Computed values

With r²SCAN, we obtain for tetragonal CdSiN2 [No. 122] (-1.2% isotropic strain within the (001) plane) a calculated lowest direct bandgap of 2.776 eV.

With r²SCAN, we obtain for tetragonal AlNi9Sc2 [No. 123] a lightness (L*) of 83, a CIELAB red-green coordinate a* of 0.00, a b* of 4 and a C* of 4.